Within an optimally tuned hybrid (PBE-based, with a spin-orbit correction), Be2GaPN4 in I-42m is found to have a calculated E_g^dir − E_g (optimally tuned hybrid) of 0.00 eV. Within an optimally tuned hybrid (PBE-based, with a spin-orbit correction), Bi2SiO5 in Cmc21 is found to have a calculated E_g^dir − E_g (optimally tuned hybrid) of 0.06 eV. Within an optimally tuned hybrid (PBE-based, with a spin-orbit correction), ZrSnO4 in Cmmm is found to have a calculated E_g^dir − E_g (optimally tuned hybrid) of 0.00 eV. Within an optimally tuned hybrid (PBE-based, with a spin-orbit correction), W3Te2S4 in C2 is found to have a calculated E_g^dir − E_g (optimally tuned hybrid) of 0.23 eV. Within an optimally tuned hybrid (PBE-based, with a spin-orbit correction), Mg2Ge3O8 in C2/m is found to have a calculated E_g^dir − E_g (optimally tuned hybrid) of 0.27 eV.